At the a constant relaxation time in r2SCAN with spin-orbit coupling level, Tl2SnCl6 (space group Fm-3m, cubic) (temperature: 600, doping: 21) shows a Seebeck coefficient at 600 K and a hole concentration of 10²¹ cm⁻³ in the constant relaxation time approximation of 214 μV K⁻¹.